Computed values

Q: What does GFN1-xTB (tight binding) give for Ge₃C (space group P3m1, No. 156)?
A: The lowest optical-branch frequency at the BZ center (negative for an imaginary mode) is -461.7 cm-1.

Task: estimate the GFN1-xTB (tight binding) result for In₃As₂ (space group R-3m, No. 166).
Answer: lowest optical-branch frequency at the BZ center (negative for an imaginary mode) 114.6 cm-1

Task: estimate the r2SCAN+D3(BJ) result for ZrS₂ (space group R-3m, No. 166) ((0001) in-plane biaxial strain of +1%, no out-of-plane cell relaxation).
Answer: lowest optical-branch frequency at the BZ center (negative for an imaginary mode) 20.00 cm-1

Q: What does PET-MAD-S 1.6 (machine-learned potential) give for CaFr₂Cl₄ (space group I4/mmm, No. 139)?
A: The lowest optical-branch frequency at the BZ center (negative for an imaginary mode) is 27.82 cm-1.

Task: estimate the AM05 result for B8 MgTe (-1.5% (11-20) biaxial strain).
Answer: lowest optical-branch frequency at the BZ center (negative for an imaginary mode) 97.18 cm-1, ⟨ε_∞⟩ 9.034 and polarization-averaged long-wavelength refractive index 3.006

Task: estimate the DFT-HSE06 result for Zn₂CuGe (space group P6₃/mmc, No. 194).
Answer: lowest optical-branch frequency at the BZ center (negative for an imaginary mode) 41.94 cm-1

Q: What does DFT-HSE06 give for Cr2Ta2C3 (space group C2/m)?
A: The lowest optical-branch frequency at the BZ center (negative for an imaginary mode) is 139.7 cm-1.

Task: estimate the DFT-PBEsol result for Pt₆Ge₂Si (space group P-62m, No. 189).
Answer: lowest optical-branch frequency at the BZ center (negative for an imaginary mode) 51.91 cm-1

Task: estimate the DFT-r2SCAN result for Al5AsSb4 (space group I-4m2).
Answer: lowest optical-branch frequency at the BZ center (negative for an imaginary mode) 56.48 cm-1, average lattice thermal conductivity at 300 K 38.36 W/mK, κ_L (⊥ c, 300 K) 44.13 W/mK and direction-averaged lattice contribution to the thermal conductivity at 300 K with every element isotopically pure 39.67 W/mK

Q: What does DFT-PBEsol give for O-form P₂O₅?
A: The lowest optical-branch frequency at the BZ center (negative for an imaginary mode) is 77.71 cm-1, the ⟨ε_∞⟩ is 2.524 and the polarization-averaged long-wavelength refractive index is 1.589.
Experimentally, it has a refractive index of 1.545 (orthorhombic, at 589 nm, least principal value, metastable phase).

Task: estimate the PET-MAD-S 1.6 (machine-learned potential) result for Cd₃BeTeS₃ (space group R3m, No. 160).
Answer: lowest optical-branch frequency at the BZ center (negative for an imaginary mode) 47.38 cm-1

Task: estimate the DFT-HSE06 result for AlB3P2As2 (space group P3m1) (+1% biaxial strain in the (0001) plane).
Answer: lowest optical-branch frequency at the BZ center (negative for an imaginary mode) 73.54 cm-1

Task: estimate the DFT-r2SCAN result for Ga₃AlRb₄Si₂Ge₂ (space group Imm2, No. 44).
Answer: lowest optical-branch frequency at the BZ center (negative for an imaginary mode) 46.26 cm-1

Task: estimate the DFT-PBEsol result for Ga₄AsSb₃ (space group Pmm2, No. 25).
Answer: lowest optical-branch frequency at the BZ center (negative for an imaginary mode) 50.00 cm-1, average lattice thermal conductivity at 300 K 17.72 W/mK and direction-averaged lattice contribution to the thermal conductivity at 300 K with every element isotopically pure 17.99 W/mK
In experiments on GaAs0.25Sb0.75 (alloy, F-43m), the thermal conductivity is 0.058 W/(cm K) (ceramic, 300 K, total, hot pressed).

Task: estimate the DFT-PBEsol result for SnZnCa (space group P6₃mc, No. 186).
Answer: lowest optical-branch frequency at the BZ center (negative for an imaginary mode) 89.72 cm-1

Task: estimate the r2SCAN+D3(BJ)-ATM result for Li₅NaH₄At₂ (space group C222, No. 21).
Answer: lowest optical-branch frequency at the BZ center (negative for an imaginary mode) 40.44 cm-1, ⟨ε_∞⟩ 4.316 and polarization-averaged long-wavelength refractive index 2.078